| Crystal | Space group | System | Functional | Remark | Result |
|---|---|---|---|---|---|
| Sn2ZnCdCu4S8 | No. 111 | - | HSE06 | - | density 4.61 g/cm³; energy above competing phases 6 meV/atom |
| SrThP2 | R-3m | - | r²SCAN+rVV10 | - | density 5.77 g/cm³; cohesive energy 5.47 eV/atom |
| VMn2SbTe2 | No. 63 | - | r²SCAN+rVV10 | - | density 6.58 g/cm³; energy above competing phases 65 meV/atom; cohesive energy 3.67 eV/atom; states at Fermi level 0.37 per eV per atom |
| ZnAgLaF6 | No. 102 | - | r2SCAN | - | density 4.91 g/cm³ |
| TaY2Te5 | No. 2 | - | r²SCAN+rVV10 | - | density 6.41 g/cm³; energy above competing phases 105 meV/atom; cohesive energy 4.80 eV/atom; states at Fermi level 0.44 per eV per atom |
| Hg2Mg3O5 | No. 12 | - | r2SCAN | - | density 8.035 g/cm³; mean distance to the nearest neighbour 2.161 Å; lattice constant a 10.35 Å; lattice constant b 3.098 Å; lattice constant c 8.104 Å; β of the conventional cell 118.2 ° |
| amorphous In0.55Ga0.45O1.5 | - | - | r²SCAN+rVV10 | a learned potential made the glass | density 6.324 g/cm³; Young's modulus 117.886 GPa; mean coordination of the cations 5.233; mean bond length 2.056 Å; formation energy -1.885 eV/atom |
| Ti4CaN5 | No. 166 | - | r2SCAN | - | density 4.90 g/cm³; energy above competing phases 12 meV/atom; cohesive energy 6.29 eV/atom; states at Fermi level 0.32 per eV per atom |
| amorphous As47Se22Te31 | - | - | r²SCAN+rVV10 | a learned potential made the glass | density 5.040 g/cm³; Young's modulus 18.918 GPa; mean coordination 2.487; mean bond length 2.553 Å; formation energy 0.062 eV/atom |
| MoNb3 | No. 225 | - | r2SCAN | - | density 9.00 g/cm³; energy above competing phases 21 meV/atom; cohesive energy 6.29 eV/atom; states at Fermi level 1.08 per eV per atom |
| Au2TbLa2As4 | No. 12 | spin-restricted | r2SCAN | - | density 8.39 g/cm³; states at Fermi level 0.281 per eV per atom |
| La2BC | No. 84 | - | r2SCAN | - | density 5.15 g/cm³; cohesive energy 5.77 eV/atom; states at Fermi level 0.695 per eV per atom |